| Formula | Space group | Theory | Remark | Total magnetic moment [μB/formula unit] |
|---|---|---|---|---|
| TlBa₄Cu₃O₈ | No. 139 | r2SCANh | - | 0.00 |
| rhombohedral LaFeO₃ | No. 167 | GGA-PBEsol | other calculations of this phase find no net moment | 2.92 |
| Hf₂ZrTa₃Fe₆ | No. 65 | GGA-PBEsol | another spin order may be lower | 2.81 |
| Ta₂WMo₂O₁₄ | No. 2 | r2SCAN+rVV10 | - | 0.00 |